With r2SCAN+rVV10, we obtain for the (111) surface of Sc2Ge2O7 (Fd-3m) a surface energy per unit area of 1.81 J/m^2.

Calculations on an intermetallic MgAu₂(131) slab (Cmcm) (MgAu₂ termination above MgAu₂) with DFT-r2SCAN yield a surface energy per unit area of 0.91 J/m^2.

Calculations on the (101) surface of Cu2BeSiTe4 (I-42m) (ending in half a plane of Be over Te) with r2SCAN+rVV10 yield a surface energy per unit area of 0.59 J/m^2.

Calculations on a (111) slab of hafnium copper silicide (HfCuSi₂) (P4/nmm) with DFT-r2SCAN yield a surface energy per unit area of 1.65 J/m^2.

With r2SCAN+D3(BJ), we obtain for a (110) slab of gold indium antimonide (Au₃InSb₂) (I4/mmm) (8.4 Å thick) a surface energy per unit area of 0.65 J/m^2.

With r2SCAN+SOC, we obtain for a Cd₃ZnS₃Te(112̄0) slab (P3m1) (8.3 Å thick) (remark: doubtful: it includes the strain energy of another functional's geometry) a surface energy per unit area of 0.22 J/m^2.

With DFT-r2SCAN, we obtain for an intermetallic SrPd₂Ga₂(103) slab (P4/nmm) a surface energy per unit area of 0.93 J/m^2.

With DFT-r2SCAN, we obtain for the (010) surface of In2F3 (C2/m) (6.5 Å film) a surface energy per unit area of 0.33 J/m^2.